Li4Ca2MgSi2N6 [C2/m]
functional: r²SCAN
magnetic moment: 0.00 μB/formula unit

CuBe₂AlTe₄ [#82]
functional: r²SCAN+rVV10
magnetic moment: 0.00 μB/formula unit

TiMnIrCu [#131]
functional: PBEsol+SOC
remark: another spin order may be lower
magnetic moment: 2.81 μB/formula unit

Li₂Cu₂US₄ [#12]
functional: r²SCAN
magnetic moment: 0.00 μB/formula unit

K₂Hg₂PtCl₈ [#12]
functional: r²SCAN+rVV10
magnetic moment: 0.00 μB/formula unit

Ag₆AmF₁₂ [#2]
functional: r²SCAN
magnetic moment: 0.00 μB/formula unit

Ac₂O₃ [#164]
functional: r²SCAN
magnetic moment: 0.00 μB/formula unit

DyRhSn [#189]
functional: GGA-PBE
remark: 4f moments left out
magnetic moment: 0.00 μB/formula unit

AuV2O6 [P-1]
functional: r²SCAN+U
magnetic moment: 0.00 μB/formula unit

Cs₃Mg₂NiF₉ [#194]
functional: PBE+U
remark: another spin order may be lower
magnetic moment: 2.00 μB/formula unit

CoHBO₃ [#2]
functional: r²SCAN
magnetic moment: 0.00 μB/formula unit

Cu₂AgNi₃O₆ [#12]
functional: LDA
remark: another spin order may be lower
magnetic moment: 2.33 μB/formula unit

InAlAs₂ [#160]
functional: r²SCAN+rVV10
magnetic moment: 0.00 μB/formula unit

γ′-Fe4N [Pm-3m]
functional: optB86b-vdW
magnetic moment: 9.7 μB/formula unit

Ni₄As₃SeS₄ [#146]
functional: r²SCAN
magnetic moment: 0.97 μB/formula unit

Cd₂MnS₃ [#44]
functional: LDA+U
remark: another spin order may be lower
magnetic moment: 5.00 μB/formula unit